HSE predicts that TaIrGe (F-43m) has a unit cell volume (12 atoms) of 212.8 Å³.

TPSS predicts that Ta4C3Si (Pmm2) has a unit cell volume of 103.7 Å³, a number of formula units Z of 1 and a volume per atom of 12.97 Å³.

HSE gives ZnVAlO4 (Imma) a unit cell volume of 281.4 Å³, a number of formula units Z of 4 and a volume per atom of 10.05 Å³.

PET-OMat-S (machine-learned potential) predicts that Sr2HfNbO6 (I4/m) has a unit cell volume of 275.2 Å³ and a number of formula units Z of 2.

GGA-PBE gives Ca3Zn2O5 (R-3m) a unit cell volume (hexagonal axes, Z = 3) of 370.4 Å³ and a volume per atom of 12.35 Å³.

r²SCAN gives Cu2CdSiS4 (Pmn21) a unit cell volume (Z = 2) of 305.8 Å³.

r²SCAN gives VMn3In2C2 (P3m1) a unit cell volume of 105.1 Å³ and a number of atoms in the cell of 8.

GGA-PBEsol predicts that Hf4AlGaS (P-1) has a unit cell volume (14 atoms) of 260.5 Å³.

r²SCAN gives Sm5Ir2 (C2/c) a unit cell volume (28 atoms) of 775.0 Å³ and a volume per atom of 27.68 Å³.

r²SCAN gives L10 MnIr (P4/mmm) a unit cell volume (Z = 1) of 27.10 Å³.

PET-OMAD-S (machine-learned potential) gives Cu3Zn (P4/mmm) a unit cell volume (4 atoms) of 47.23 Å³.

r²SCAN gives GeNbSe (P4/nmm) a unit cell volume of 119.3 Å³ and a number of atoms in the cell of 6.